Calculated properties

When Ca₃P₂ (space group No. 206) (at 300 kelvin) is calculated with r²SCAN+rVV10, the phonon frequency at 50% of cumulative κ_lat (grain size 100 nm) is 67 1/cm and the phonon frequency at 90% of cumulative κ_lat (grain size 100 nm) is 180 1/cm. We ran r²SCAN+rVV10 with HSE06 band edges on a ZrRu(110) [Pm3̄m]/CeO₂(110) [Fm3̄m] Schottky contact (remark: this method failed a lab check: a barrier's change between two metals on one substrate) and found that its electron injection barrier is 0.69 eV and its hole injection barrier is 2.78 eV. When TbZn(100) [Pm3̄m] on a Cu₂CdSnS₄(001) [I4̄2m] substrate is calculated with r²SCAN+rVV10, the d_min (film–substrate) is 2.58 Å and the interfacial dipole energy is -1.38 eV. We ran r²SCAN and HSE06 on Gd₂SiO₅ (space group No. 15) and found that its ν of the strongest IR band is 961 1/cm, its maximum IR mode intensity is 956 km/mol, its total intensity of the IR-active modes is 6457 km/mol and its highest polar LO phonon frequency is 1046 1/cm. We ran r²SCAN+rVV10 on amorphous Al₀.₄₆Hf₀.₃₂Si₀.₂₂O₁.₇₇ (remark: a learned potential made the glass) and found that its mass density (ρ) is 5.20 g/cc. We ran r²SCAN+rVV10 on TiF₄ (space group No. 2) and found that its zz component of the Ti electric-field-gradient tensor in its principal axis system is -1.92 ×10²¹ V/m², its electric field gradient asymmetry η at the titanium nucleus is 0.59, its absolute value of eQV_zz/h at the titanium nucleus is 11.5 MHz and its highest ν_NQR(Ti) is 2.36 MHz. We ran r²SCAN+rVV10 on WS₂(0001) [P6₃/mmc] on a Xe(111) [Fm3̄m] substrate and found that its separation work is 0.166 J/m2, its d_min (film–substrate) is 3.86 Å and its interfacial dipole energy is 0.0866 eV. When MgNi₂O₄ (space group No. 141) is calculated with r²SCAN+U, the shortest Ni–O distance is 1.89 Å and the shortest Mg–O distance is 1.96 Å. We ran DFT-r2SCAN on TaNbC (space group No. 156) and found that its mean Bader effective charge QB of Ta is 0.93 e, its mean Bader effective charge QB of Nb is 1.01 e and its mean Bader effective charge QB of C is -1.94 e. When NpVF₆ (space group No. 225) is calculated with r²SCAN+U, the F 2p orbital occupancy per atom is 5.5 and the F 2p-band center vs. VBM (occupied states) is -6.24 eV. When HoHS (space group P-6m2) is calculated with DFT-r2SCAN, the volume per atom is 14.8 Å³ per atom. We ran DFT-r2SCAN on Gd₃BiO₇ (space group No. 2) (at 600 kelvin) and found that its median MFP of heat-carrying phonons is 24 nm, its median heat-carrier speed is 2.7 km/s and its median phonon lifetime (heat-carrying modes) is 6.8 ps. When CsPt(SO₄)₂ (space group No. 2) (at 300 kelvin) is calculated with DFT-r2SCAN, the median heat-carrier speed in the least thermally conductive direction is 0.80 km/s. When a sulfur monovacancy in KDyS₂ (space group No. 166) (at the chemical potential limit most favorable to the defect) is calculated with r²SCAN+rVV10 with HSE06 band edges (remark: further charges may be stable), the E_f(q = +2, EF = E_VBM) is -3.35 eV, the E_f(q = +1, EF = E_VBM) is -1.55 eV and the E_f(q = 0, EF = E_VBM) is 1.25 eV. We ran r²SCAN's bands fitted to HSE06's (with spin-orbit coupling) on MgSb₂Te₄ (space group No. 166) and found that its SOC-included HSE06 gap of the input bands is 0.27 eV. When HgZn₂O₃ (space group No. 43) is calculated with DFT-r2SCAN, the Fermi-level DOS including spin-orbit effects is 0.00 per eV per atom. We ran DFT-r2SCAN on Ca₃V₂O₈ (space group No. 12) and found that its energy above the convex hull is 0.0 meV atom⁻¹, its E_coh per atom is 6.02 eV/atom and its calculated density is 3.46 g/cc. Experiment gives Ca3V2O8 (II, trigonal, R3c) a density of 3.172 g/cm³. We ran DFT-r2SCAN on a hafnium dopant on a lanthanum site in La₂Pd₄GaAl₃ (space group No. 21) (1-in-6 replacement) and found that its energy of substitution is 1.77 eV. When an antimony dopant on a tin site in K2NiF4-type Sr₂SnO₄ (space group No. 139) is calculated with DD-RSH-CAM, the transition level ε(1+/1-) measured from the VBM is 5.35 eV and the transition level ε(1+/1-) measured down from the CBM is 0.68 eV. When a neutral In vacancy in Y3IrPdAgIn3 (space group P3) (27-atom cell) is calculated with DFT-HSE06, the density of states N(E) averaged over approximately EF ± 0.4 eV is 0.445 states/eV per atom. We ran r²SCAN+rVV10 on C₁₄H₂₂O₄ (space group No. 4) and found that its energy above the convex hull is 163 meV atom⁻¹, its E_coh per atom is 4.54 eV/atom and its calculated density is 1.40 g/cc. When LuMg(100) [Pm3̄m] on a Ba₂SnO₄(001) [I4/mmm] substrate is calculated with r²SCAN+rVV10 (remark: this method failed a lab check: work of separation), the separation work is 1.32 J/m2. When MgCuAg14 (space group Amm2) is calculated with DFT-r2SCAN, the plasma energy ħω_p is 7.47 eV, the rms Fermi velocity ⟨v_F²⟩^(1/2) is 11.8 ×10⁵ m/s, the λ × ρ0 is 11.1 ×10⁻¹⁶ Ω m², the minimum unscreened plasma frequency is 6.74 eV, the plasma frequency along the direction where it is highest is 7.90 eV and the resistivity × MFP along the best axis is 10.0 ×10⁻¹⁶ Ω m². We ran DFT-r2SCAN on Li₇N₂H (space group No. 166) and found that its ab-plane hole mass is 1.1 m0.